Ca4Zn2N2BiSb [Pm] was studied in MACE-MPA-0 (machine-learned potential), where its formation energy equals -0.75 eV atom⁻¹. FrLi3I4 [Pm] was studied in r2SCAN+rVV10, where its formation energy equals -1.45 eV atom⁻¹. Within r2SCAN, TcC [Pm-3m] is found to have a formation energy of 0.61 eV atom⁻¹. Within LDA, AgBiW2O8 [I-4] (remark: doubtful: it includes the strain energy of another functional's geometry) is found to have a formation energy of -1.97 eV atom⁻¹.